Computed values

Rb2PbS2 (P21/c) by r2SCAN+rVV10 shifted to the HSE06 gap → index of refraction for b-polarized light (589 nm) 2.25, 589 nm refractive index for polarization 11° off the c-axis 2.27, index of refraction at 27° to the a-axis for a wavelength of 589 nm 2.42
trigonal Ag2 Se2 Yb1 (P-3m1, trigonal) by r2SCAN → nearest-neighbour Ag–Se distance 2.76 Å, nearest-neighbour Yb–Se distance 2.94 Å
hexagonal N2 S1 Sb1 Sc4 (P-6m2, hexagonal) by r2SCAN → V/N 16 Å³ per atom
monoclinic Li1 Mo2 O11 P2 (P2_1/m, monoclinic) by HSE06 → calculated bandgap 1.7 eV
amorphous Si50Ca29B21 oxynitride with 13% N by r2SCAN+rVV10 (remark: a learned potential made the glass) → site-averaged B Born charge 2.09 e, site-averaged Ca Born charge 2.37 e, site-averaged N Born charge -2.02 e, site-averaged O Born charge -1.75 e, site-averaged Si Born charge 3.14 e
δ′-strontium metasilicate, p-type carriers by HSE06 + SOC (remark: The holes are so heavy that they may hop rather than move in bands, which the calculation assumes) → S at carrier concentration 1e+18 cm⁻³ and T = 300 K 747 uV/K, S at carrier concentration 1e+19 cm⁻³ and T = 300 K 548 uV/K, S at carrier concentration 1e+20 cm⁻³ and T = 300 K 350 uV/K, S at carrier concentration 1e+21 cm⁻³ and T = 300 K 151 uV/K
rhombohedral Hf2 Mg2 Pt3 (R-3m, rhombohedral) by r2SCAN → average Bader charge of Mg 1.55 e, average Bader charge of Hf 1.82 e, average Bader charge of Pt -2.25 e
monoclinic Nb2 O12 P3 (C2/c, monoclinic) by r2SCAN → 4d orbital population per Nb atom (occupied states) 2.5, band center ε_4d − E_F of occupied Nb states -6.73 eV, 3p orbital population per P atom (occupied states) 1.0, band center ε_3p − E_F of occupied P states -8.67 eV, 2p orbital population per O atom (occupied states) 4.8, band center ε_2p − E_F of occupied O states -6.31 eV
monoclinic Be2 P3 Pb2 Sb1 (C2, monoclinic), cell parameters taken from Be2Sn2P3Sb by r2SCAN (remark: without LO-TO splitting) → highest phonon wavenumber at q = 0 (without LO–TO splitting) 606 cm⁻¹
orthorhombic Nb2 Ni1 S4 Se1 (Cmcm, orthorhombic) by r2SCAN+rVV10 → 3d orbital population per Ni atom (occupied states) 8.7, band center ε_3d − E_F of occupied Ni states -2.31 eV, 4d orbital population per Nb atom (occupied states) 3.9, 4p orbital population per Se atom (occupied states) 4.3, band center ε_4p − E_F of occupied Se states -3.90 eV, 3p orbital population per S atom (occupied states) 4.4
trigonal B1 C8 P1 Si8 (P3m1, trigonal) by r2SCAN+rVV10 → energy above the lowest-energy combination of other phases 35 meV/atom
As8Se9 (R-3m) by r2SCAN+rVV10 → average QTAIM atomic volume of As 19.2 Å^3, average QTAIM atomic volume of Se 26.4 Å^3
Mn2O(PO4) (P-1) by HSE06 → calculated minimum direct band gap 2.39 eV
MgGa2S4 (I-42m) by r2SCAN → calculated bandgap 2.6 eV
CaNi2Sn3 (C2/m) by r2SCAN → electronic DOS at the Fermi energy 0.41 per eV per atom
monoclinic ordered Mg0.75Zn0.25O (Cm, monoclinic), aluminum dopant on a zinc site by r2SCAN with HSE06 band edges (remark: further charges may be stable) → (0/+) defect level above the top of the valence band 4.21 eV, (0/+) defect level below the bottom of the conduction band 0.11 eV
LuDyO3 (Ia-3, cubic), random-alloy phase by r2SCAN → V/N 14 Å³ per atom
alpha-YSF (P4/nmm), Eu on Y's site by r2SCAN with HSE06 band edges → 0–0 transition energy for hole capture starting from charge state -1 1.53 eV, Franck-Condon shift d_FC for capture of a hole by a center of charge -1 0.34 eV, luminescence band maximum for radiative capture of a hole by the defect with charge -1 1.20 eV
orthorhombic Sc2 Si1 (Pnma, orthorhombic) by r2SCAN → product of resistivity and electron mean free path along the least favourable axis 67.1 ×10⁻¹⁶ Ω m², degree of spin polarization of the current 15 %
alpha-cobalt metal (P6_3/mmc, hexagonal) by PBEsol (remark: doubtful) → ⟨v_F⟩ 3.469 10⁵ m/s
orthorhombic Bi2 Ca1 (Cmcm, orthorhombic) by r2SCAN+rVV10, for its lowest face → surface formation energy per unit area 0.54 J m-2, WF 3.56 eV
orthorhombic Co1 Fe1 Ni1 Ti1 (Pmmm, orthorhombic) by r2SCAN → 3d orbital population per Ni atom (occupied states) 8.8, band center ε_3d − E_F of occupied Ni states -2.33 eV
tetragonal Ir1 Pt2 Ti1 (P4/mmm, tetragonal) by HSEsol → V/N 14 Å³ per atom
tetragonal Hg2 Mg2 Rh1 (I4/mmm, tetragonal) by r2SCAN → abs. cross section per particle volume (small sphere in water, 400–700 nm) 16 μm²/μm³, abs. cross section per particle volume (small sphere in water, 700–1350 nm) 3.5 μm²/μm³
fluorite-type PtAl2 (Fm-3m) by r2SCAN → magnetic moment 0.0 Bohr magnetons per atom
Sc8BiSb2 (C2/m) by r2SCAN → calculated bandgap 0.0 eV
C6H4Cl4GaNSTe (P-1) by r2SCAN+rVV10 → energy above the convex hull 239 meV/atom, atomisation energy per atom 4.45 eV/atom, ρ_calc 2.51 g/cc, ΔH_f (incl. SOC) -0.326 eV/atom
triclinic C22H16F6O2S2 (P-1, triclinic) by r2SCAN+rVV10 → electron band mass 2.50 m_0
monoclinic As1 I1 Se1 (P2_1/c, monoclinic) by r2SCAN+rVV10 → calculated minimum direct band gap 1.64 eV, calculated E_g (with SOC) 1.54 eV
trigonal C2 Mo1 Ta2 V1 (P3m1, trigonal), neutral vanadium on the molybdenum site, 24-atom host supercell, chemical potentials taken from the elemental phases by PBEsol → energy of formation -0.3 eV
orthorhombic Pb3O4(100) grown on rhombohedral BaTiO3(11-20) by r2SCAN+rVV10 → work of separation W_sep 1.01 J m-2, d_min (film–substrate) 2.03 Å, interface dipole potential step ΔV 0.13 eV
antifluorite disodium selenide (Fm-3m, cubic), oxygen dopant on a selenium site, at the defect's most favorable μ limit by r2SCAN+rVV10 with HSE06 band edges → defect formation energy with E_F halfway between the VBM and CBM 0.94 eV